DFT results

We ran r2SCAN meta-GGA on Ti$_2$Cu$_2$Zn (I4/mmm, #139) and found that its cell volume V is 140.9 Å³, its number of formula units Z is 2 and its volume per atom is 14.09 Å³.